Computed values

According to HSE06+D3(BJ), TiPtSe4 (P-3m1) (on the lattice of TiPtS4) has a calculated bandgap energy of 0.00 eV.
According to HSE06, triclinic In2TeS5 (P1, no. 1) has a calculated bandgap energy of 2.59 eV.
According to HSE06, rhombohedral Mg3VBr8 (R-3m, no. 166) has a calculated bandgap energy of 4.26 eV.
At the LDA level, alpha-Bi2SeO5 shows a calculated bandgap energy of 2.86 eV.
At the HSE06+D3(BJ) level, 3R-WS2 (R3m) (at 0.5 GPa) shows a calculated bandgap energy of 1.31 eV. As measured, WS2 (3R, R3m) at ambient pressure has an optical gap of 2.07 eV.
At the HSE06 level, orthorhombic Li2HgGeS2Se2 (Fmm2, no. 42) ((001) in-plane biaxial strain of +2%) shows a calculated bandgap energy of 2.01 eV.
At the DD-RSH-CAM level, tetragonal ScB4As5 (I-4, no. 82) shows a calculated bandgap energy of 1.66 eV.
At the revPBE0 level, hexagonal KBeSb (P63/mmc, no. 194) shows a calculated bandgap energy of 2.07 eV.